Simulation summary

r2SCAN run on LaZn2Si2 (space group P4/nmm, No. 129) finished: calculated energy gap = 0.00 eV
r2SCAN run on Ag2AuAlF6 (space group C2/m), at 300 K finished: median vg (heat carriers, lowest-κ direction) = 1.1 km/s, median relaxation time τ of the heat carriers in the most thermally resistive direction = 4.6 ps